{"formula": "rhombohedral Ca1 Ga1 In2 Pd4", "sg": "R3̄m", "xc": "r2SCAN", "unscreened free-electron (Drude) plasma energy [eV]": 5.93, "minimum principal-axis bare plasma energy ħω_p,min [eV]": 4.80, "energy of the lowest-lying plasmon [eV]": 12.10, "quasi-static Q_LSPR (−ε1/ε2) at 633 nm": 0.92, "opaque-surface solar absorptance α_sol [%]": 31, "daylight transmission at 10 nm thickness [%]": 47}
{"formula": "Ba2ZnOsO6", "sg": "Fm-3m", "xc": "r2SCAN", "unscreened free-electron (Drude) plasma energy [eV]": 1.49, "energy of the lowest-lying plasmon [eV]": 0.77, "transparency window width above the plasmon energy [eV]": 1.68, "opaque-surface solar absorptance α_sol [%]": 79, "daylight transmission at 10 nm thickness [%]": 83, "interband ε2 averaged over 800–2500 nm": 0.17}
{"formula": "tetragonal Ag1 Ca2 Y1", "sg": "P4mm", "xc": "r2SCAN", "unscreened free-electron (Drude) plasma energy [eV]": 2.90, "minimum principal-axis bare plasma energy ħω_p,min [eV]": 2.73, "energy of the lowest-lying plasmon [eV]": 10.12, "quasi-static Q_LSPR (−ε1/ε2) at 633 nm": 1.2, "opaque-surface solar absorptance α_sol [%]": 37, "daylight transmission at 10 nm thickness [%]": 51}
{"formula": "Nb6WGa", "sg": "Pm-3", "xc": "r2SCAN", "unscreened free-electron (Drude) plasma energy [eV]": 3.46, "energy of the lowest-lying plasmon [eV]": 20.82, "quasi-static Q_LSPR (−ε1/ε2) at 633 nm": 0.24, "opaque-surface solar absorptance α_sol [%]": 32, "daylight transmission at 10 nm thickness [%]": 15, "interband ε2 averaged over 800–2500 nm": 77}